Calculated properties

compound  symmetry  theory  result
Ge2In2O5  P-3m1, trigonal  LDA  volume of the conventional unit cell 116.7 Å³; number of formula units Z 1; volume per atom 12.96 Å³
Al2B  P-3m1, trigonal  SevenNet-0 (machine-learned potential)  unit-cell volume 76.09 Å³; number of formula units Z 2; volume per atom 12.68 Å³
SrMg2InZn  I4mm, tetragonal  PET-OMAD-S (machine-learned potential)  volume of the unit cell 252.8 Å³; number of formula units Z 2
Ba3ZrTi2O9  Amm2, orthorhombic  PET-OMat-S+D3(BJ) (machine-learned potential)  unit cell volume 407.7 Å³; number of formula units Z 2
ZrSe2IBr  P-1  r2SCAN+rVV10  unit-cell volume (Z = 2) 299.5 Å³; volume per atom 29.95 Å³
coesite (silicon dioxide)  C2/c, monoclinic  r2SCAN  cell volume V (Z = 16) 550.1 Å³
CaGd4ON4  I4/m, tetragonal  r2SCAN  unit-cell volume (20 atoms) 304.0 Å³
tetragonal bilayer strontium ruthenate  -  r2SCAN  unit cell volume 316.5 Å³; number of atoms in the cell 24
Ge2Sn3ZnO6  P4mm, tetragonal  rVV10  unit cell volume (Z = 1) 202.8 Å³
LaMg3Si2  C2/m  r2SCAN  volume of the conventional unit cell (Z = 6) 788.8 Å³; volume per atom 21.91 Å³
Ni2ZrGe2  P4/nmm, tetragonal  r2SCAN  cell volume V 146.0 Å³; number of atoms in the cell 10
Nb2MoWS6Se2  P1, triclinic  rev-vdW-DF2  cell volume V 228.6 Å³; number of formula units Z 1
V2Co3Pt  Cmmm, orthorhombic  r2SCAN  unit cell volume 141.6 Å³; number of atoms in the cell 12
ZrSn2S6  C2/m, monoclinic  rev-vdW-DF2  conventional cell volume (18 atoms) 413.6 Å³
NbVN2  P-6m2, hexagonal  rVV10  unit-cell volume (Z = 1) 40.35 Å³
cubic calcium metasilicate perovskite  Pm-3m, cubic  CHGNet 0.3.0+D3(BJ) (machine-learned potential)  volume of the unit cell 45.68 Å³; number of atoms in the cell 5